First-principles data

According to HSE06 + SOC, holes in CuBC4N4 (space group P-43m) (remark: The holes are so heavy that they may hop rather than move in bands, which the calculation assumes) has a Seebeck coefficient at room temperature and a carrier concentration of 1e+18 cm⁻³ of 806 μV K⁻¹, a Seebeck coefficient at room temperature and a carrier concentration of 1e+19 cm⁻³ of 607 μV K⁻¹, a Seebeck coefficient at room temperature and a carrier concentration of 1e+20 cm⁻³ of 409 μV K⁻¹ and a Seebeck coefficient at room temperature and a carrier concentration of 1e+21 cm⁻³ of 214 μV K⁻¹.

According to r2SCAN + SOC, valence-band holes in germanium oxide (space group #5) (remark: The holes are so heavy that they may hop rather than move in bands, which the calculation assumes) has a Seebeck coefficient at room temperature and a carrier concentration of 1e+18 cm⁻³ of 730 μV K⁻¹, a Seebeck coefficient at room temperature and a carrier concentration of 1e+19 cm⁻³ of 532 μV K⁻¹, a Seebeck coefficient at room temperature and a carrier concentration of 1e+20 cm⁻³ of 336 μV K⁻¹ and a Seebeck coefficient at room temperature and a carrier concentration of 1e+21 cm⁻³ of 160 μV K⁻¹.

According to HSE06 + SOC, conduction electrons in CaBiSbO6 (space group #163) has a Seebeck coefficient at room temperature and a carrier concentration of 1e+18 cm⁻³ of -394 μV K⁻¹, a Seebeck coefficient at room temperature and a carrier concentration of 1e+19 cm⁻³ of -205 μV K⁻¹ and a Seebeck coefficient at room temperature and a carrier concentration of 1e+20 cm⁻³ of -66 μV K⁻¹.

According to r2SCAN + SOC, conduction electrons in AgRhGeS4 (space group #74) (remark: The undoped crystal's own electrons and holes change the coefficient by 10 μV/K or more up to 10¹⁸ per cm³ at 900 K, and the second set's often at heavier doping and lower temperature too. Those values hang on the gap, and on giving electrons and holes the same relaxation time. r2SCAN usually makes a gap too narrow. HSE06 gives these bands a gap of 1.52 eV) has a Seebeck coefficient at room temperature and a carrier concentration of 1e+18 cm⁻³ of -461 μV K⁻¹, a Seebeck coefficient at room temperature and a carrier concentration of 1e+19 cm⁻³ of -277 μV K⁻¹, a Seebeck coefficient at room temperature and a carrier concentration of 1e+20 cm⁻³ of -152 μV K⁻¹ and a Seebeck coefficient at room temperature and a carrier concentration of 1e+21 cm⁻³ of -58 μV K⁻¹.

At the HSE06 + SOC level, conduction electrons in SrZn2O3 (space group #71) shows a Seebeck coefficient at room temperature and a carrier concentration of 1e+18 cm⁻³ of -342 μV K⁻¹, a Seebeck coefficient at room temperature and a carrier concentration of 1e+19 cm⁻³ of -159 μV K⁻¹ and a Seebeck coefficient at room temperature and a carrier concentration of 1e+20 cm⁻³ of -44 μV K⁻¹.

At the HSE06 + SOC level, electrons in Ca4BiAsO (space group I4mm) shows a Seebeck coefficient at room temperature and a carrier concentration of 1e+18 cm⁻³ of -355 μV K⁻¹, a Seebeck coefficient at room temperature and a carrier concentration of 1e+19 cm⁻³ of -171 μV K⁻¹ and a Seebeck coefficient at room temperature and a carrier concentration of 1e+20 cm⁻³ of -57 μV K⁻¹.

According to HSE06 + SOC, valence-band holes in Li2TaNbO6 (space group #99) has a Seebeck coefficient at room temperature and a carrier concentration of 1e+18 cm⁻³ of 720 μV K⁻¹, a Seebeck coefficient at room temperature and a carrier concentration of 1e+19 cm⁻³ of 522 μV K⁻¹, a Seebeck coefficient at room temperature and a carrier concentration of 1e+20 cm⁻³ of 323 μV K⁻¹ and a Seebeck coefficient at room temperature and a carrier concentration of 1e+21 cm⁻³ of 129 μV K⁻¹.

According to r2SCAN + SOC, conduction electrons in SrAlO(BO3) (space group #56) has a Seebeck coefficient at room temperature and a carrier concentration of 1e+18 cm⁻³ of -408 μV K⁻¹, a Seebeck coefficient at room temperature and a carrier concentration of 1e+19 cm⁻³ of -216 μV K⁻¹ and a Seebeck coefficient at room temperature and a carrier concentration of 1e+20 cm⁻³ of -72 μV K⁻¹.